Ti2PdAu3 in P4mm was studied in GGA-PBEsol, where its E_f equals -0.57 eV atom⁻¹.
CaFI on GeH was studied in r²SCAN+rVV10 with HSE06 band edges, where its band offset CBM(CaFI) − CBM(GeH) equals 1.41 eV.
K2BaPbBi2 in Pmc21 was studied in r²SCAN+rVV10, where its m*_DOS (electrons) equals 1.2 mₑ, its CB effective density of states at 300 K equals 3.1e+19 per cm³, its E_CB2 − E_CB1 equals 0.02 eV, its hole effective mass mh* equals 0.45 mₑ, its valence band DOS mass equals 0.74 mₑ and its effective density of states for holes at T = 300 K equals 1.6e+19 per cm³.
BaSrSn2Cl12 in R-3m was studied in r²SCAN, where its reciprocal of the direction-averaged inverse hole effective mass equals 2.832 mₑ.